Formula & Space group & Functional & Result \\
\hline
CaNi2P2 & I4/mmm & DFT-r2SCAN & unit cell volume 141.0 Å³; number of atoms in the cell 10; volume per atom 14.10 Å³ \\
ordered NiGe$_{0.125}$Si$_{0.875}$ & P$\bar{1}$ & DFT-r2SCAN & unit cell volume (32 atoms) 386.2 Å³ \\